Simulation summary

r2SCAN run on orthorhombic SrPdCu (Imma, orthorhombic) finished: intraband plasma frequency = 3.73 eV, rms electron group velocity at EF = 6.45 ×10⁵ m/s, product of resistivity and mean free path = 24.3 ×10⁻¹⁶ Ω m², min. plasma freq. = 3.62 eV, ħω_p (max) = 3.89 eV, resistivity scaling figure of merit ρλ for the best axis = 23.0 ×10⁻¹⁶ Ω m²
r2SCAN run on Ca2GaAl (P4/mmm) finished: intraband plasma frequency = 6.04 eV, rms electron group velocity at EF = 8.86 ×10⁵ m/s, product of resistivity and mean free path = 12.4 ×10⁻¹⁶ Ω m², min. plasma freq. = 5.96 eV, ħω_p (max) = 6.09 eV, resistivity scaling figure of merit ρλ for the best axis = 12.1 ×10⁻¹⁶ Ω m²
r2SCAN run on monoclinic SbP4O12 (C2/c, monoclinic) finished: intraband plasma frequency = 1.37 eV, rms electron group velocity at EF = 2.43 ×10⁵ m/s, product of resistivity and mean free path = 74.1 ×10⁻¹⁶ Ω m², min. plasma freq. = 0.24 eV, ħω_p (max) = 1.88 eV, resistivity scaling figure of merit ρλ for the best axis = 42.6 ×10⁻¹⁶ Ω m²
r2SCAN run on hexagonal PrPdHg (P-62m, hexagonal) finished: intraband plasma frequency = 3.45 eV, rms electron group velocity at EF = 3.98 ×10⁵ m/s, product of resistivity and mean free path = 17.8 ×10⁻¹⁶ Ω m², min. plasma freq. = 2.90 eV, ħω_p (max) = 4.35 eV, resistivity scaling figure of merit ρλ for the best axis = 11.8 ×10⁻¹⁶ Ω m²
r2SCAN run on orthorhombic HfPd6Au5 (Cmmm, orthorhombic) finished: intraband plasma frequency = 4.76 eV, rms electron group velocity at EF = 6.60 ×10⁵ m/s, product of resistivity and mean free path = 15.4 ×10⁻¹⁶ Ω m², min. plasma freq. = 4.66 eV, ħω_p (max) = 4.87 eV, resistivity scaling figure of merit ρλ for the best axis = 14.8 ×10⁻¹⁶ Ω m²
r2SCAN+rVV10 run on rhombohedral Y8PdGe3Te4 (R-3m, rhombohedral) finished: intraband plasma frequency = 1.75 eV, rms electron group velocity at EF = 2.85 ×10⁵ m/s, product of resistivity and mean free path = 49.5 ×10⁻¹⁶ Ω m², min. plasma freq. = 1.72 eV, ħω_p (max) = 1.80 eV, resistivity scaling figure of merit ρλ for the best axis = 46.1 ×10⁻¹⁶ Ω m²
r2SCAN run on MnRuIr2 (P4/mmm) finished: intraband plasma frequency = 4.53 eV, rms electron group velocity at EF = 3.63 ×10⁵ m/s, product of resistivity and mean free path = 9.57 ×10⁻¹⁶ Ω m², min. plasma freq. = 3.31 eV, ħω_p (max) = 5.03 eV, resistivity scaling figure of merit ρλ for the best axis = 7.77 ×10⁻¹⁶ Ω m²
r2SCAN run on tetragonal Cs2CdF5 (P4/mmm, tetragonal) finished: intraband plasma frequency = 0.69 eV, rms electron group velocity at EF = 1.04 ×10⁵ m/s, product of resistivity and mean free path = 125 ×10⁻¹⁶ Ω m², min. plasma freq. = 0.45 eV, ħω_p (max) = 1.00 eV, resistivity scaling figure of merit ρλ for the best axis = 76.5 ×10⁻¹⁶ Ω m²
r2SCAN run on tetragonal MgRuAl (I4mm, tetragonal) finished: intraband plasma frequency = 4.48 eV, rms electron group velocity at EF = 5.77 ×10⁵ m/s, product of resistivity and mean free path = 14.3 ×10⁻¹⁶ Ω m², min. plasma freq. = 4.23 eV, ħω_p (max) = 4.93 eV, resistivity scaling figure of merit ρλ for the best axis = 12.2 ×10⁻¹⁶ Ω m²
r2SCAN run on Ag8Ga3 (C2/m) finished: intraband plasma frequency = 6.74 eV, rms electron group velocity at EF = 10.6 ×10⁵ m/s, product of resistivity and mean free path = 12.0 ×10⁻¹⁶ Ω m², min. plasma freq. = 6.21 eV, ħω_p (max) = 7.36 eV, resistivity scaling figure of merit ρλ for the best axis = 9.98 ×10⁻¹⁶ Ω m²
r2SCAN run on tetragonal WNi2Ru (P4/mmm, tetragonal) finished: intraband plasma frequency = 4.27 eV, rms electron group velocity at EF = 3.67 ×10⁵ m/s, product of resistivity and mean free path = 11.6 ×10⁻¹⁶ Ω m², min. plasma freq. = 4.17 eV, ħω_p (max) = 4.47 eV, resistivity scaling figure of merit ρλ for the best axis = 11.2 ×10⁻¹⁶ Ω m²
r2SCAN run on VMnGa2 (P4/mmm) finished: intraband plasma frequency = 4.35 eV, rms electron group velocity at EF = 4.55 ×10⁵ m/s, product of resistivity and mean free path = 12.7 ×10⁻¹⁶ Ω m², transport spin polarisation = 22 %